DFT results

1. ordered Ca0.25Sr0.75S in P4/mmm, No. 123: HSE06 theoretical VBM–CBM gap 3.40 eV
2. SnFeY4 in P-1, No. 2: r²SCAN net magnetization 0.065 T, spin polarization at E_F 64 %
3. GaIr2Zr in I4/mmm, No. 139: PBEsol lowest q = 0 optical phonon frequency ν_opt (minus sign if imaginary) 123.0 cm^-1
4. Mn3Fe3Co2 in P21/m, 2 + 2 superlattice: PBEsol cell volume per atom 10.0 Å³/atom
5. stannite-type CdCu2GeTe4, constrained to the Cu2ZnGeTe4 lattice: PBEsol lowest q = 0 optical phonon frequency ν_opt (minus sign if imaginary) 33.98 cm^-1
6. BAlPSb in R3m: PET-MAD-S 1.6 (machine-learned potential) (remark: without LO-TO splitting) highest Γ-point phonon frequency 660 cm^-1
7. C15H10Cl2N4O2 in P-1, No. 2: r2SCAN+rVV10 mean Bader atomic volume of carbon 9.1 Å3, mean Bader atomic volume of hydrogen 6.3 Å3, mean Bader atomic volume of oxygen 14.0 Å3, mean Bader atomic volume of nitrogen 15.9 Å3, mean Bader atomic volume of chlorine 30.7 Å3
8. Cd2MgSe3 in Imm2, No. 44, hole-type charge carriers: r2SCAN+SOC 300 K Seebeck coefficient when doped to 1e+18 carriers per cubic centimeter 529 μV/K, 300 K Seebeck coefficient when doped to 1e+19 carriers per cubic centimeter 335 μV/K, 300 K Seebeck coefficient when doped to 1e+20 carriers per cubic centimeter 165 μV/K, 300 K Seebeck coefficient when doped to 1e+21 carriers per cubic centimeter 58 μV/K
9. Rh5WMg4 in P4/mmm, No. 123: r²SCAN K_0 144 GPa
10. Au2RbPS4 in I222, No. 23, constrained to the RbAu2PSe4 lattice: HSE06+BSE lowest direct exciton binding energy 0.716 eV
11. ordered K0.625Na0.25Li0.125Si in P21, No. 4: r²SCAN K_0 19 GPa
12. V4Bi6SrO20 in P-1, No. 2: r²SCAN electron effective mass along an axis tilted 14 degrees from [10−1] 1.7 m₀, electron effective mass at 16° from the b axis 5.5 m₀, m_n* at 23° to the bc-plane normal 6.8 m₀